* Ba5Sb2O2 (C2/m): r2SCAN electron density-of-states effective mass 1.72 m_0, hole density-of-states effective mass 4.58 m_0, smallest vertical gap to the next band up among states near the conduction band edge 0.26 eV, minimum directional electron effective mass 0.53 m_0, effective electron mass mn* in the direction of largest mass 5.24 m_0, absolute CBM offset between spin channels 0.00 eV
* bismuth orthotantalate (Pnna): a calculation of effective masses (r²SCAN on HSE06's structure, without spin-orbit coupling) electron density-of-states effective mass 1.83 m_0, hole density-of-states effective mass 3.45 m_0, avg. mh* 3.20 m_0, smallest vertical gap to the next band up among states near the conduction band edge 0.20 eV, minimum directional electron effective mass 0.88 m_0, effective electron mass mn* in the direction of largest mass 2.72 m_0